Crystal; Space group; Method; Remark; Result
Ba2SrSi6; P-3m1; DFT-PBEsol; -; "cell volume V 216.2 Å³; number of atoms in the cell 9"
GaRh₂Si; P4/mmm; DFT-r2SCAN; -; cell volume V (Z = 1) 53.12 Å³
ScCs₆Sb₃; P2₁/m; r2SCAN+rVV10; -; "cell volume V (Z = 2) 919.8 Å³; volume per atom 45.99 Å³"
Rh₆MnMg₅; Cmmm; DFT-r2SCAN; -; "cell volume V 348.7 Å³; number of formula units Z 2; volume per atom 14.53 Å³"
ZnY₃Mg₃Si₂; P6̄2m; DFT-r2SCAN; -; cell volume V (9 atoms) 193.6 Å³
Sc₂Ge; P4/nmm; HSE12s; -; "cell volume V 124.4 Å³; number of atoms in the cell 6; volume per atom 20.73 Å³"
SnPbAs₂; R3m; PBE+D3(BJ); -; "cell volume V (hexagonal axes) 405.0 Å³; number of atoms in the cell 12"
Pb₆Se₂SBr₆; C2/m; rev-vdW-DF2; doubtful: it relaxed to a cell whose proportions differ from the given one's by over 8%; "cell volume V 974.0 Å³; number of atoms in the cell 30"
YLaNa₂Se₄; P2/m; DFT-HSE06; -; "cell volume V (8 atoms) 216.7 Å³; volume per atom 27.08 Å³"
AlGaN₂; P3m1; DFT-r2SCAN; -; "cell volume V 43.60 Å³; number of atoms in the cell 4"
SnCuAu; I4/mmm; DFT-r2SCAN; -; cell volume V (12 atoms) 217.5 Å³
In₂MgGeN₄; I4̄2m; DFT-r2SCAN; -; "cell volume V 217.9 Å³; number of atoms in the cell 16; volume per atom 13.62 Å³"
Al₂Pd₈Se; P4/mmm; DFT-r2SCAN; -; "cell volume V 167.5 Å³; number of atoms in the cell 11; volume per atom 15.23 Å³"
Sr4MgFe3O12; Im-3m; DFT-r2SCAN; -; cell volume V (40 atoms) 450.4 Å³
AlAsO₄ (aluminum arsenate); I4₁md; DFT-r2SCAN; -; "cell volume V 215.3 Å³; number of atoms in the cell 24"
TiHf₃N₄; Pm3̄m; DFT-r2SCAN; -; "cell volume V 89.28 Å³; number of formula units Z 1"
OsEr₄Br₄; C2/c; r2SCAN+rVV10; -; "cell volume V 979.9 Å³; number of atoms in the cell 36"
AuXeF₃; Cm; r2SCAN+D4; -; "cell volume V 205.1 Å³; number of formula units Z 2; volume per atom 20.51 Å³"
GeZrO4; Cmmm; SevenNet-l3i5 (machine-learned potential); -; "cell volume V 138.5 Å³; number of formula units Z 2"
AgNaAs₂S₄; P1; DFT-r2SCAN; -; "cell volume V 170.7 Å³; number of formula units Z 1"
Al₅N₂P₃; R3m; PET-MAD-S 1.6 (machine-learned potential); -; "cell volume V (hexagonal axes, 30 atoms) 482.0 Å³; volume per atom 16.07 Å³"
cubic lutetium dihydride; -; DFT-r2SCAN; -; "cell volume V (Z = 4) 125.3 Å³; volume per atom 10.44 Å³"
Fe₃Sr₂Ba₂O₈; I4/mmm; DFT-r2SCAN; -; "cell volume V 434.7 Å³; number of atoms in the cell 30"
Sr2MgB2O6; C2/m; r2SCAN+D3(BJ)-ATM; -; cell volume V (Z = 2) 246.5 Å³